{"compound": "1T-hafnium diselenide", "system": "pressurized to 1 GPa", "method": "r2SCAN+D3(BJ)", "lowest zone-center optical phonon frequency (negative if imaginary) [cm⁻¹]": 109.1}
{"compound": "SnTiO₄", "space_group": "I-4m2, No. 119", "method": "r2SCAN meta-GGA", "ω_max [cm⁻¹]": 824, "highest LO phonon frequency at Γ [cm⁻¹]": 824, "average phonon frequency [cm⁻¹]": 384, "Debye temperature Θ_D based on the mean phonon frequency ⟨ω⟩ [K]": 736, "largest gap in the phonon spectrum [cm⁻¹]": 13, "zero-point vibrational energy [meV/atom]": 71.4}
{"compound": "cubic Cu₃NbSe₄(110) on a tetragonal CuBSe₂(101) substrate", "method": "r2SCAN+rVV10 with HSE06 band edges", "valence band offset ΔE_v (positive if lower in the substrate) [eV]": -0.460, "conduction band offset ΔE_c (positive if lower in the substrate) [eV]": -0.657}
{"compound": "YAgS₂O₈", "space_group": "P2₁/m, No. 11", "method": "r2SCAN meta-GGA", "low-frequency dielectric constant": 8}
{"compound": "Mn₂NbV₃P₆O₂₄", "space_group": "P1, No. 1", "method": "r2SCAN+U", "bulk modulus [GPa]": 136}
{"compound": "Ga₂AgSe₄", "space_group": "P-42m, No. 111", "system": "Cu at the Ag position (Cu_{Ag}), sublattice concentration 1/4", "method": "HSE06 hybrid DFT", "N(E) within ~0.4 eV of E_F [states/eV per atom]": 0.380}
{"compound": "amorphous GeO2", "system": "P on O's site", "method": "HSE06 hybrid DFT", "remark": "this method missed its lab check; a learned potential made the glass", "spread (1σ) across sites of the vertical defect level above E_v for charge 0 to +1 [eV]": 0.46, "spread (1σ) across sites of the vertical defect level above E_v for charge -1 to 0 [eV]": 0.77}
{"compound": "Zr₀.₈Sr₀.₂O₁.₈/GaN gate stack", "method": "r2SCAN with hybrid band edges", "remark": "a learned potential made the glass; this method failed a lab check: barrier for electrons", "electron barrier height [eV]": 1.583}
{"compound": "CoTiGe", "space_group": "P-62m, No. 189", "system": "-3.6% [11-20] uniaxial strain, lateral dimensions fixed", "method": "PET-OMat-S (machine-learned potential)", "remark": "without LO-TO splitting", "highest optical phonon frequency at Γ [cm⁻¹]": 328}
{"compound": "Ba2SrRhO6", "space_group": "C2/m", "system": "(100) surface, ending in 2 O over SrRh and, on the other side, ending in O over 2 Ba", "method": "r2SCAN meta-GGA", "avg. surface energy γ_s [J/m^2]": 0.85, "mean direction-averaged surface stress (tensile positive) [N/m]": 0.8}
{"compound": "Au3F8", "space_group": "P21/c", "method": "HSE06 hybrid DFT", "magnitude of the largest Au magnetic moment within atomic spheres [Bohr magnetons]": 0.62}
{"compound": "ordered Hf₀.₇₅Ti₀.₂₅Fe", "space_group": "P4/mmm, No. 123", "method": "r2SCAN meta-GGA", "remark": "without LO-TO splitting", "highest optical phonon frequency at Γ [cm⁻¹]": 340}
{"compound": "Cd2ZnSb2", "space_group": "P3m1", "method": "SCAN+rVV10", "cell volume per atom [Å^3/atom]": 25}
{"compound": "Bi2MgO4", "space_group": "C2/m", "method": "r2SCAN meta-GGA", "elastic stiffness C11 [GPa]": 106, "elastic stiffness C12 [GPa]": 15.0, "elastic stiffness C13 [GPa]": 33.0, "elastic stiffness C22 [GPa]": 177, "elastic stiffness C23 [GPa]": 43.1, "elastic stiffness C33 [GPa]": 87.3}
{"compound": "Au₂Ag₂Ca₃", "space_group": "Cmmm, No. 65", "method": "r2SCAN meta-GGA", "avg. Bader vol. (Ca) [Å³]": 14.9, "avg. Bader vol. (Ag) [Å³]": 34.3, "avg. Bader vol. (Au) [Å³]": 28.7}
{"compound": "CrCoTe₆", "space_group": "R-3, No. 148", "method": "r2SCAN meta-GGA", "magnitude of m_s(Cr) with SOC [Bohr magnetons]": 3.18}